[r2SCAN+U] gadolinium tungsten oxide (Gd₂W₂O₉) (space group P2₁/c): unit cell volume (Z = 4) = 645.3 Å³
[r2SCAN] intermetallic Cu₁₀CoNi (space group I4/mmm): unit-cell volume (24 atoms) = 272.5 Å³
[rVV10] Ga₂Te₃Se₂ (space group C2/m): unit cell volume (Z = 2) = 419.7 Å³
[r2SCAN+rVV10] Sn₃La₈Te₄S (space group R-3m): unit cell volume (hexagonal axes) = 1612 Å³, number of formula units Z = 3
[LAK] B2 AlIr (space group Pm-3m): unit cell volume (Z = 1) = 27.06 Å³, volume per atom = 13.53 Å³
[r2SCAN] lead cadmium telluride (Pb₂CdTe₃) (space group Immm): conventional cell volume = 391.5 Å³, number of formula units Z = 2
[vdW-DF-cx] Zn₃MgS₂Te₂ (space group R3m): volume of the conventional unit cell (hexagonal axes) = 594.6 Å³, number of atoms in the cell = 24
[SevenNet-l3i5 (machine-learned potential)] lutetium magnesium sulfide (Lu₂MgS₄) (space group Fd-3m): unit cell volume = 1332 Å³, number of atoms in the cell = 56
[r2SCAN+U] CsCrF6 (space group R-3m): cell volume V (hexagonal axes, Z = 3) = 420.0 Å³
[GFN1-xTB (tight binding)] Pt7Si (space group Fm-3m): volume of the unit cell = 546.3 Å³, number of atoms in the cell = 32
[r2SCAN] thallium tin zinc telluride (Tl₂SnZn₂Te₄) (space group C2/m): cell volume V = 578.8 Å³, number of formula units Z = 2, volume per atom = 32.15 Å³
[r2SCAN+rVV10] strontium gallium telluride (SrGa₂Te₄) (space group I-4): cell volume = 476.0 Å³, number of formula units Z = 2
[PET-MAD-S 1.6 (machine-learned potential)] zinc-blende MgTe: volume of the conventional unit cell (Z = 4) = 269.8 Å³
[r2SCAN] GaCrV3Se8 (space group R3m): unit cell volume (hexagonal axes) = 831.9 Å³, number of atoms in the cell = 39
[r2SCAN] copper nickel indium antimonide (CuNi₂InSb) (space group P3m1): cell volume V (5 atoms) = 78.90 Å³
[r2SCAN] barium uranium nitride (Ba₂UN₃) (space group C2/c): volume of the conventional unit cell = 903.8 Å³, number of atoms in the cell = 48, volume per atom = 18.83 Å³